Simulation summary

crystal & symmetry & system & functional & remark & mean electronic relative permittivity & long-wavelength refractive index (mean over directions) \\
\hline
monoclinic BeS$_3$TeZn$_3$ & Cm & - & PBEsol & - & 6.732 & 2.595 \\
tetragonal OSb$_2$Sr$_4$ & I4mm & -2% axial strain in the [001] direction & PBEsol & doubtful & 8.778 & 2.963 \\